DFT results

Calculations on Ba2Mg4GaGe3 in P-4m2 with DFT-r2SCAN yield a Bader volume averaged over Ba sites of 28.4 Å3, a Bader volume averaged over Mg sites of 7.8 Å3, a Bader volume averaged over Ga sites of 33.3 Å3 and a Bader volume averaged over Ge sites of 42.8 Å3.

Calculations on NaSbTeO6 in P-31c with DFT-r2SCAN yield a Bader volume averaged over Na sites of 8.8 Å3, a Bader volume averaged over Sb sites of 9.2 Å3, a Bader volume averaged over Te sites of 8.7 Å3 and a Bader volume averaged over O sites of 15.7 Å3.

Calculations on CaIr4Bi12 in Im-3 with r2SCAN+rVV10 yield a Bader volume averaged over Ca sites of 17.0 Å3, a Bader volume averaged over Ir sites of 23.5 Å3 and a Bader volume averaged over Bi sites of 29.4 Å3.

With DFT-r2SCAN, we obtain for Rh2ZnAl8 in C2/m a Bader volume averaged over Rh sites of 33.0 Å3 and a Bader volume averaged over Zn sites of 19.9 Å3.

With r2SCAN+rVV10, we obtain for Ag2ScGaSe4 in I-4 a Bader volume averaged over Ag sites of 23.5 Å3, a Bader volume averaged over Sc sites of 12.7 Å3, a Bader volume averaged over Ga sites of 14.4 Å3 and a Bader volume averaged over Se sites of 33.1 Å3.

With DFT-r2SCAN, we obtain for Nb8O3(PO4)(P2O7)7 in P1 a Bader volume averaged over Nb sites of 9.7 Å3, a Bader volume averaged over P sites of 2.8 Å3 and a Bader volume averaged over O sites of 16.6 Å3.

Calculations on Y3RhZn8 in R3m with DFT-r2SCAN yield a Bader volume averaged over Y sites of 15.9 Å3, a Bader volume averaged over Rh sites of 22.5 Å3 and a Bader volume averaged over Zn sites of 17.3 Å3.

Calculations on AcMn3Cr4O12 in Im-3 with r2SCAN+U yield a Bader volume averaged over Mn sites of 8.9 Å3, a Bader volume averaged over Cr sites of 7.5 Å3, a Bader volume averaged over Ac sites of 17.6 Å3 and a Bader volume averaged over O sites of 11.0 Å3.

With r2SCAN+rVV10, we obtain for cubic K3Bi in Fm-3m a Bader volume averaged over K sites of 25.5 Å3 and a Bader volume averaged over Bi sites of 78.5 Å3.

Calculations on La3CoBi in Pm with r2SCAN+rVV10 yield a Bader volume averaged over La sites of 27.1 Å3, a Bader volume averaged over Co sites of 23.2 Å3 and a Bader volume averaged over Bi sites of 43.6 Å3.

Calculations on Na6ZnS4 in P63mc with DFT-r2SCAN yield a Bader volume averaged over Na sites of 9.9 Å3, a Bader volume averaged over Zn sites of 12.9 Å3 and a Bader volume averaged over S sites of 39.9 Å3.

With DFT-r2SCAN, we obtain for La8InAl7O24 in Pm-3m a Bader volume averaged over La sites of 17.1 Å3, a Bader volume averaged over In sites of 9.3 Å3, a Bader volume averaged over Al sites of 3.1 Å3 and a Bader volume averaged over O sites of 11.8 Å3.

With DFT-r2SCAN, we obtain for Pd5SiSb in P4/mmm a Bader volume averaged over Pd sites of 16.6 Å3, a Bader volume averaged over Si sites of 10.0 Å3 and a Bader volume averaged over Sb sites of 17.7 Å3.

Calculations on K2AgYCl6 in P21/c with r2SCAN+rVV10 yield a Bader volume averaged over K sites of 20.9 Å3, a Bader volume averaged over Ag sites of 19.3 Å3, a Bader volume averaged over Y sites of 13.8 Å3 and a Bader volume averaged over Cl sites of 32.5 Å3.

With DFT-r2SCAN, we obtain for TbYV2O8 in I-4m2 a Bader volume averaged over Tb sites of 13.3 Å3, a Bader volume averaged over Y sites of 12.0 Å3, a Bader volume averaged over V sites of 7.4 Å3 and a Bader volume averaged over O sites of 15.0 Å3.

Calculations on TiNi9In2 in P4/mmm with DFT-r2SCAN yield a Bader volume averaged over Ti sites of 8.9 Å3, a Bader volume averaged over Ni sites of 12.2 Å3 and a Bader volume averaged over In sites of 14.0 Å3.